{"formula": "Ga2 Mn1 Pd1", "sg": "P4/mmm", "xc": "DFT (r2SCAN)", "energy above hull [meV/atom]": 64, "cohesive energy [eV/atom]": 3.63, "states at Fermi level [per eV per atom]": 0.31, "unenhanced Sommerfeld coefficient [mJ/(mol K²)]": 2.88, "density [g/cm³]": 8.71}